First-principles data

- rhombohedral Pt₅Zn₃ (R-3m, no. 166): GGA-PBEsol unit cell volume (hexagonal axes) 345.6 Å³, number of formula units Z 3
- Hf2WC3 (I4/mmm): GGA-PBE unit-cell volume (Z = 2) 141.5 Å³
- monoclinic InZr₄TiN₄ (Cm, no. 8): PET-OMAD-S (machine-learned potential) cell volume V (20 atoms) 278.9 Å³
- KMo2OF5 (I222): r²SCAN unit cell volume (Z = 2) 278.8 Å³, volume per atom 15.49 Å³
- tetragonal HfTiN₂ (P4/mmm, no. 123): GGA-PBEsol unit cell volume 41.78 Å³, number of formula units Z 1, volume per atom 10.45 Å³
- tetragonal AcTe₂ (P4/nmm, no. 129): GGA-PBE volume of the conventional unit cell 209.2 Å³, number of formula units Z 2
- Cu3Au-type ScPt₃: AM05 unit-cell volume 61.36 Å³, number of formula units Z 1, volume per atom 15.34 Å³
- tetragonal Ba₂Ag₆As₅ (I4/mmm, no. 139): SevenNet-l3i5 (machine-learned potential) unit cell volume (26 atoms) 609.4 Å³, volume per atom 23.44 Å³
- rhombohedral Sn₃PtS₇Te (R3m, no. 160): GGA-PBEsol unit cell volume (hexagonal axes, Z = 3) 859.6 Å³
- Ba2LuScAu2Te6 (C2/m): r2SCAN0 cell volume 743.3 Å³, number of formula units Z 2
- orthorhombic Ti₃ZrC₃ (Cmcm, no. 63): r²SCAN unit cell volume (Z = 4) 343.3 Å³
- Zr2WAg (P4/mmm): N12 unit cell volume (4 atoms) 77.24 Å³